Calculated properties

r²SCAN + SOC gives orthorhombic Ag1 Br2 S1 Sb1 [Cmcm] a valence spin splitting of 0.00 meV, a valence spin splitting coefficient α of 0.00 eV Å, a conduction spin splitting of 0.00 meV and a conduction spin splitting coefficient α of 0.00 eV Å.
r²SCAN+U predicts that CaWF5 [P21/c] has a hole mass (along b) of 28 m_e.
r²SCAN+rVV10 gives CaAgSb2 [P4/nmm] a field gradient Vzz (Ca) of 0.60 ×10²¹ V/m², a field gradient's asymmetry (Ca) of 0.00, a quadrupole coupling size (Ca) of 0.594 MHz, a highest NQR line (Ca) of 0.127 MHz, a field gradient Vzz (Ag) of 0.72 ×10²¹ V/m² and a field gradient's asymmetry (Ag) of 0.00.
r²SCAN + SOC predicts that monoclinic Bi4 Ca1 O9 [P2/c] (remark: The undoped crystal's own electrons and holes change the coefficient by 10 μV/K or more up to 10¹⁸ per cm³ at 900 K, and the second set's often at heavier doping and lower temperature too. Those values hang on the gap, and on giving electrons and holes the same relaxation time. r2SCAN usually makes a gap too narrow. HSE06 gives these bands a gap of 2.13 eV) has a undoped Seebeck coefficient (900 K) of -271 μV/K.
r²SCAN gives orthorhombic O3 Sr1 Te1 [Pbca] (temperature: 300) a share of the heat-carrying phonons' scattering that is by four-phonon collisions at 300 K by the Boltzmann equation in r2SCAN of 8.0 % and a free path beyond which half of the heat is carried at 300 K by the Boltzmann equation in r2SCAN of 31.4 nm.
r²SCAN predicts that monoclinic Al11 Cu1 Y1 [C2/m] has a resistivity times mean free path along worst axis of 11.5 ×10⁻¹⁶ Ω m².
r²SCAN predicts that Ca2Cu3AuSn4 [P-4m2] has a formation energy of -0.35 eV/atom.
LDA gives trigonal As1 Ga2 In2 N3 [P3m1] a density of states within about 0.2 eV of the Fermi level of 0.094 states/eV per atom.
r²SCAN predicts that tetragonal Mo10 P1 Si5 [I422] has an electrons per atom (filled shells, Mo 4d) of 5.4, a band centre from the Fermi level (filled shells, Mo 4d) of -3.15 eV, an electrons per atom (filled shells, Si 3p) of 2.7, a band centre from the Fermi level (filled shells, Si 3p) of -4.51 eV, an electrons per atom (filled shells, P 3p) of 3.4 and a band centre from the Fermi level (filled shells, P 3p) of -6.12 eV.
HISS predicts that orthorhombic As2 Cs1 Na1 Pt1 (100) [Cmcm] (10.2 Å film) has a surface electron affinity of 1.60 eV.
r²SCAN + SOC gives electrons in Ba2BiVO6 [Cmc21] a Seebeck coefficient at 900 K (doping 1e+18 per cm³) of -678 μV/K, a Seebeck coefficient at 900 K (doping 1e+19 per cm³) of -479 μV/K, a Seebeck coefficient at 900 K (doping 1e+20 per cm³) of -280 μV/K and a Seebeck coefficient at 900 K (doping 1e+21 per cm³) of -74 μV/K.
r²SCAN gives monoclinic Al1 Cu2 Pd8 [C2/m] a plasma frequency of 4.02 eV, a rms Fermi velocity of 3.28 ×10⁵ m/s, a resistivity times mean free path of 13.2 ×10⁻¹⁶ Ω m², a lowest plasma frequency of 3.48 eV, a highest plasma frequency of 4.56 eV and a resistivity times mean free path along best axis of 11.6 ×10⁻¹⁶ Ω m².
r²SCAN gives Ba2SrTi3O9 [Cmm2] a volume of 12.6 Å³/atom.
r²SCAN+U gives MnFeSi2O6 [C2/c] (at 600 K) a median speed (heat carriers along the worst direction) of 2.0 km/s and a median lifetime (heat carriers along the worst direction) of 1.9 ps.
r²SCAN gives the Zn_{Ga} defect in hexagonal GaP (1 in 18) a substitution energy of 1.01 eV.
r²SCAN gives monoclinic Ba2 Cd1 Ge3 [C2/m] a rise of the highest Raman-active line for 1% of linear compression of 8.86 cm⁻¹.
r²SCAN gives orthorhombic C1 F1 N2 V1 [Cmcm] a Neel temperature of 181 K, a magnon bandwidth of 149 meV and a fastest magnon speed of 40 km/s.
r²SCAN predicts that rhombohedral Cs1 Gd1 O8 Te3 [R3̄] has a volume of 17.6 Å³/atom.
HSEsol predicts that PdNiAgSn [I-4m2] has a calculated band gap of 0.00 eV.
r²SCAN+U gives trigonal Mn2 O9 Sr3 Tc1 [P3̄m1] a site moments (Mn) of 3.20 μB and a site moments (Tc) of -0.79 μB.
r²SCAN gives orthorhombic Ag5 Bi1 S4 [Pmmn] a bulk over shear modulus of 3.44, a longitudinal sound speed of 2.67 km/s, a transverse sound speed of 1.22 km/s, a mean sound speed of 1.38 km/s, a Debye temperature of 147 K and a minimum lattice thermal conductivity of 0.37 W/(m K).
r²SCAN predicts that monoclinic Ca1 La1 Y4 [C2/m] has a net magnetic moment of 0.00 μB/atom.
r²SCAN+rVV10 predicts that monoclinic As2 K4 Pd1 Pt1 [C2/m] has a site moments (Pd) of 0.10 μB, a site moments (Pt) of 0.22 μB and a site moments (As) of 0.11 μB.
r²SCAN gives cubic Bi1 Rh4 Sb12 [Im3̄] a shear modulus of 51.0 GPa, a Young's modulus of 130 GPa, a Poisson ratio of 0.27, a density of 8.38 g/cm³, a hydrostatic bulk modulus of 96.1 GPa and a universal anisotropy index of 0.29.
r²SCAN gives cubic Ca6 Ir1 Sr2 [Fm3̄m] a field gradient Vzz (Sr) of 0.00 ×10²¹ V/m², a field gradient Vzz (Ca) of -2.32 ×10²¹ V/m², a field gradient's asymmetry (Ca) of 0.00, a quadrupole coupling size (Ca) of 2.29 MHz, a highest NQR line (Ca) of 0.490 MHz and a field gradient Vzz (Ir) of 0.00 ×10²¹ V/m².
r²SCAN predicts that monoclinic Ca2 K2 O6 W1 [C2/m] has a formation energy of -2.63 eV/atom.
MACE-MPA-0 (machine-learned potential) predicts that CdAl4As2P2S [Pm] (-1.5% biaxial strain in the (001) plane) has a volume of 22.2 Å³/atom.
r²SCAN+U gives double perovskite Ba₂NiMoO₆ (111) a surface energy of 1.04 J/m2.
PBEsol gives tetragonal Cd5 Hg2 S7 [I4̄m2] an elastic constant C13 of 54.79 GPa, an elastic constant C33 of 73.00 GPa, an elastic constant C44 of 25.66 GPa, a Poisson's ratio (Hill average) of 0.372, a longitudinal speed of sound in a polycrystal of 3.851 km/s and a transverse speed of sound in a polycrystal of 1.740 km/s.
DD-RSH-CAM gives the Va_{F} defect in cubic ordered Ba₀.₂₅Sr₀.₇₅F₂ [Pm3̄m] a transition level above valence band (+1/0) of 9.82 eV, a transition level below conduction band (+1/0) of 2.66 eV, a transition level above valence band (0/-1) of 11.22 eV and a transition level below conduction band (0/-1) of 1.26 eV.
r²SCAN+U+rVV10 predicts that rhombohedral Ag1 Cs1 I8 Mn2 [R3̄] has a nearest neighbours (Mn–I) of 2.66 Å, a nearest neighbours (Ag–I) of 2.92 Å and a nearest neighbours (Cs–I) of 4.13 Å.
r²SCAN+rVV10 with HSE06 band edges gives the F_{S} defect in ottemannite Sn₂S₃ (site 4c at 0.28 0.25 0.71, in the growth that favours it most) a formation energy with Fermi level at valence band top (charge +1) of 0.02 eV and a formation energy with Fermi level at valence band top (charge -1) of 1.69 eV.